Calculated properties

| Formula | Symmetry | Theory | Cohesive energy [eV/atom] | Density [g/cm³] |
|---|---|---|---|---|
| orthorhombic CeYPdSe₃ | Cmcm, #63 | r²SCAN | 5.13 | 6.77 |